{"compound": "L12 PtNi3", "method": "DFT (LDA)", "net magnetisation per formula unit [Bohr magnetons]": 1.98}
{"compound": "NbMn2S6", "space_group": "P-31m, no. 162", "method": "r2SCAN+rVV10", "remark": "the magnetic order is undecided", "net magnetisation per formula unit [Bohr magnetons]": 0.00}